At the DFT-r2SCAN level, NiCo₄ (Immm) shows a log moment slope with log volume of 0.52 and a hydrostatic bulk modulus of 209 GPa.

At the DFT-r2SCAN level, Ni3Pt12Cu (P4/mmm) shows a log moment slope with log volume of 0.93 and a hydrostatic bulk modulus of 250 GPa.